Calculated properties

compound	space group	experiment	functional	result
indium phosphide	-	band gap = 1.34 eV (cubic, 293 K)	HSE	calculated energy band gap 1.49 eV
hcp cadmium	P63/mmc, no. 194	-	PBE+SOC	N(E) within ~0.2 eV of EF 0.286 states/eV per atom; average vF 11.90 10⁵ m/s
CdRhTi4	P4/mmm, no. 123	-	r²SCAN	theoretical density 6.72 g/cm3; formation energy with respect to competing phases 22 meV per atom; cohesive energy 4.56 eV atom⁻¹; electronic DOS g(EF) 0.67 per eV per atom
boron nitride	Cmme, no. 67	BN (phase not stated): density = 2.2 g/cm³ (vapour-deposited, anisotropic)	r²SCAN+D4	theoretical density 2.23 g/cm3; formation energy with respect to competing phases 303 meV per atom
Br2H3NSn	Cm, no. 8	-	r²SCAN+rVV10	atomic volume 18.6 Å³ per atom
K4Na4O7	P-6m2, no. 187	-	r²SCAN	theoretical density 2.55 g/cm3; formation energy with respect to competing phases 37 meV per atom; cohesive energy 3.02 eV atom⁻¹
rock-salt tin telluride	-	-	GGA-PBEsol	PBEsol percentage of the other modes' thermal expansion cancelled at 300 K by phonons that stiffen on expansion 1 %
cesium manganese chloride	R-3m, no. 166	formation enthalpy = -228.8 kcal/mol, or -1.984 eV/atom (CsMnCl3-I, rhombohedral, 298 K, solution calorimetry)	r²SCAN+rVV10	E_f -2.03 eV atom⁻¹